Computed values

Task: estimate the r2SCAN meta-GGA result for V12Fe3Ni (Pmmm).
Answer: incompressibility 177 GPa

Task: estimate the r2SCAN+rVV10 result for C30H26Co3O16 (P-1).
Answer: effective valence band density of states (300 K) 1.1e+21 per cm³, valence-band separation E_v1 − E_v2 within the VBM spin channel 0.00 eV and splitting between the highest spin-up and highest spin-down valence states 0.05 eV

Q: What does r2SCAN meta-GGA give for NpCu4Al8 (I4/mmm)?
A: The shear modulus G is 78.3 GPa, the modulus of elasticity in tension is 191 GPa, the Poisson coefficient is 0.22, the volumetric mass density is 6.01 g/cc, the bulk modulus B is 115 GPa and the Ranganathan–Ostoja-Starzewski anisotropy index is 0.01.

Q: What does HSE06 hybrid DFT give for n-type carriers in Nd4Cu2O7 (C2/m)?
A: The S (900 K, doping 1e+18 cm⁻³) is -600 uV/K, the S (900 K, doping 1e+19 cm⁻³) is -404 uV/K, the S (900 K, doping 1e+20 cm⁻³) is -232 uV/K and the S (900 K, doping 1e+21 cm⁻³) is -130 uV/K.